According to SOGGA, a (100)-oriented DyRuAsO surface in P4/nmm (d_slab = 4.0 Å) has a surface energy per unit area of 1.6 J/m^2. At the r2SCAN level, a (010)-oriented BeCdHgTe3 surface in Cm (d_slab = 4.3 Å) shows a surface energy per unit area of 0.2 J/m^2. At the r2SCAN level, the (110) surface of Pr3AsO6 in Cmc21 (remark: perhaps lowered by a distortion) shows a surface energy per unit area of 0.9 J/m^2. At the r2SCAN level, the (31-1) surface of Mg2NiGe2 in C2/m (no spin) shows a surface energy per unit area of 1.0 J/m^2. At the PBEsol level, a (101)-oriented K3OBr surface in P4/mbm (d_slab = 10.6 Å) shows a surface energy per unit area of 0.3 J/m^2. According to r2SCAN, a (101)-oriented AgMg2GaS4 surface in I-42m has a surface energy per unit area of 0.7 J/m^2. At the r2SCAN level, a (10-11)-oriented Hf3O surface in R-3c shows a surface energy per unit area of 2.2 J/m^2. According to HSE06, a (100)-oriented SrScP surface in P4/nmm (d_slab = 22.9 Å) (remark: doubtful: it includes the strain energy of another functional's geometry) has a surface energy per unit area of 0.8 J/m^2. At the r²SCAN+rVV10 level, a (10-11)-oriented CaZn4Te5 surface in P3m1 (remark: perhaps lowered by a distortion) shows a surface energy per unit area of 0.4 J/m^2. At the BLYP level, the (110) surface of MnFe2Ni3 in Amm2 (6.1 Å film) (remark: doubtful: it includes the strain energy of another functional's geometry) shows a surface energy per unit area of 1.9 J/m^2. At the r2SCAN level, a (10-1)-oriented Na3SbO4 surface in P2/c (O-terminated, with O and Na3Sb beneath) shows a surface energy per unit area of 0.7 J/m^2. According to r2SCAN, a (001)-oriented Ca2YNbO6 surface in P21/c has a surface energy per unit area of 1.2 J/m^2. According to r²SCAN+rVV10, a (100)-oriented Ta5Cr surface in Cmmm (d_slab = 9.2 Å) has a surface energy per unit area of 2.8 J/m^2. At the r2SCAN level, a (112)-oriented Bi2UO6 surface in Immm (remark: perhaps lowered by a distortion) shows a surface energy per unit area of 0.4 J/m^2. According to r²SCAN+rVV10, a (11-20)-oriented Nb3AsS3 surface in P63/m has a surface energy per unit area of 1.1 J/m^2. According to r2SCAN, a (10-14)-oriented Ba2BiNbO6 surface in R-3 has a surface energy per unit area of 0.6 J/m^2.